Ge₇Rh₁₂Sr₂ in P6̄
functional: r²SCAN
maximum ρλ over the transport axes: 41.9 ×10⁻¹⁶ Ω m²